{"formula": "Mg2Hf2Sc", "sg": "I4/mmm", "case": "on the lattice of Mg2Hf2Ti", "xc": "v2-sregTM", "near-Fermi-level density of states (DOS, window half-width ≈ 0.2 eV) [states/eV per atom]": 1.018}
{"formula": "Ge5Si2C", "sg": "Cmm2", "case": "under 16 GPa pressure", "xc": "DFT-PBEsol", "near-Fermi-level density of states (DOS, window half-width ≈ 0.2 eV) [states/eV per atom]": 0.055}
{"formula": "La2Cr2O3Te2", "sg": "I4/mmm", "xc": "DFT-r2SCAN", "remark": "not the ground state", "near-Fermi-level density of states (DOS, window half-width ≈ 0.2 eV) [states/eV per atom]": 0.287, "spin polarization P close to the Fermi level [%]": 100, "maximum spin magnetic moment on a single atom [μB]": 3.326}
{"formula": "TiV2Cr", "sg": "Fm-3m", "xc": "DFT-PBEsol", "near-Fermi-level density of states (DOS, window half-width ≈ 0.2 eV) [states/eV per atom]": 1.663, "average Fermi velocity [10⁵ m/s]": 3.542, "G_VRH [GPa]": 32.95, "isotropic Young's modulus in the Voigt–Reuss–Hill (VRH) scheme [GPa]": 93.38, "second-order elastic constant C11 [GPa]": 275.9, "second-order elastic constant C12 [GPa]": 142.8}
{"formula": "CdRu2P", "sg": "Cmcm", "xc": "DFT-r2SCAN", "near-Fermi-level density of states (DOS, window half-width ≈ 0.2 eV) [states/eV per atom]": 0.681}
{"formula": "NbSi2", "sg": "Cmcm", "xc": "r2SCAN+rVV10", "near-Fermi-level density of states (DOS, window half-width ≈ 0.2 eV) [states/eV per atom]": 0.378}
{"formula": "Ta", "sg": "Im-3m", "case": "+2.4% uniaxial strain along [111], other dimensions held", "xc": "DFT-HSE06", "near-Fermi-level density of states (DOS, window half-width ≈ 0.2 eV) [states/eV per atom]": 1.107, "average Fermi velocity [10⁵ m/s]": 6.797, "energy difference ΔE with respect to the unstrained lattice [meV per atom]": 9.425, "uniaxial stress (tension positive) [GPa]": 7.142}
{"formula": "CaCoSb2", "sg": "P4/nmm", "xc": "DFT-HSE06", "near-Fermi-level density of states (DOS, window half-width ≈ 0.2 eV) [states/eV per atom]": 0.256, "spin polarization P close to the Fermi level [%]": 32.85, "maximum spin magnetic moment on a single atom [μB]": 1.814}
{"formula": "Sc3C2", "sg": "R-3m", "xc": "AM05", "near-Fermi-level density of states (DOS, window half-width ≈ 0.2 eV) [states/eV per atom]": 0.350, "ħω_p (directional average) [eV]": 1.912, "Drude plasma frequency for light polarized in the basal plane [eV]": 2.337, "ħω_p,c [eV]": 0.221, "product of resistivity and electron mean free path, averaged over directions [10⁻¹⁶ Ω m²]": 38.87, "product of resistivity and electron mean free path in the ab plane [10⁻¹⁶ Ω m²]": 26.05}
{"formula": "Hf2InB2", "sg": "Cmmm", "xc": "r2SCAN-L", "near-Fermi-level density of states (DOS, window half-width ≈ 0.2 eV) [states/eV per atom]": 0.319}
{"formula": "γ′-Ni4N", "case": "ε_biax = +2.4% in the (001) plane", "xc": "optB88-vdW+SOC", "near-Fermi-level density of states (DOS, window half-width ≈ 0.2 eV) [states/eV per atom]": 1.661, "maximum spin magnetic moment on a single atom [μB]": 0.630, "magnitude of the largest atomic orbital magnetic moment [μB]": 0.104}
{"formula": "Mn2RuAuSb2", "sg": "P-4m2", "case": "+1% uniaxial strain along [110]", "xc": "PBEsol+SOC", "near-Fermi-level density of states (DOS, window half-width ≈ 0.2 eV) [states/eV per atom]": 0.498, "maximum spin magnetic moment on a single atom [μB]": 3.569, "magnitude of the largest atomic orbital magnetic moment [μB]": 0.066}